compound & symmetry & functional & result \\
\hline
Ca$_{2}$AgZnN & P2$_{1}$/m, monoclinic & DFT (r2SCAN) & elastic stiffness constant C$_{46}$ 6.9 GPa \\
Sr$_{2}$Sc$_{2}$(B$_{2}$O$_{5}$)(BO$_{3}$)$_{2}$ & P$\bar{1}$, triclinic & DFT (r2SCAN) & elastic stiffness constant C$_{45}$ 1.0 GPa; elastic stiffness constant C$_{46}$ -5.9 GPa; elastic stiffness constant C$_{56}$ 32.2 GPa \\
double perovskite Sr$_{2}$LuRuO$_{6}$ & - & DFT (r2SCAN) & elastic stiffness constant C$_{44}$ 74.9 GPa; elastic stiffness constant C$_{55}$ 69.8 GPa; elastic stiffness constant C$_{66}$ 96.9 GPa; elastic stiffness constant C$_{15}$ -3.2 GPa; elastic stiffness constant C$_{25}$ 0.7 GPa; elastic stiffness constant C$_{35}$ 0.8 GPa \\
HfTi$_{2}$NiPd$_{3}$As$_{4}$ & Pm, monoclinic & DFT (r2SCAN) & elastic stiffness constant C$_{11}$ 179 GPa; elastic stiffness constant C$_{12}$ 106 GPa; elastic stiffness constant C$_{13}$ 97.2 GPa; elastic stiffness constant C$_{22}$ 202 GPa; elastic stiffness constant C$_{23}$ 117 GPa; elastic stiffness constant C$_{33}$ 260 GPa \\
Dy2Rh3Ge5 & Ibam & DFT (r2SCAN) & elastic stiffness constant C$_{44}$ 71.5 GPa; elastic stiffness constant C$_{55}$ 16.1 GPa; elastic stiffness constant C$_{66}$ 64.1 GPa \\
CdBe$_{2}$Se$_{3}$ & Fdd2, orthorhombic & DFT (r2SCAN) & elastic stiffness constant C$_{44}$ 45.6 GPa; elastic stiffness constant C$_{55}$ 45.1 GPa; elastic stiffness constant C$_{66}$ 25.4 GPa \\
TlFe$_{2}$S$_{3}$ & P2$_{1}$/m, monoclinic & DFT (r2SCAN) & elastic stiffness constant C$_{44}$ 12.7 GPa; elastic stiffness constant C$_{55}$ 5.0 GPa; elastic stiffness constant C$_{66}$ 7.1 GPa; elastic stiffness constant C$_{15}$ 6.7 GPa; elastic stiffness constant C$_{25}$ 3.4 GPa; elastic stiffness constant C$_{35}$ 2.2 GPa \\
Rh$_{4}$Zn$_{3}$Al & P4/mmm, tetragonal & DFT (r2SCAN) & elastic stiffness constant C$_{11}$ 300 GPa; elastic stiffness constant C$_{12}$ 154 GPa; elastic stiffness constant C$_{13}$ 154 GPa; elastic stiffness constant C$_{33}$ 291 GPa; elastic stiffness constant C$_{44}$ 117 GPa; elastic stiffness constant C$_{66}$ 115 GPa \\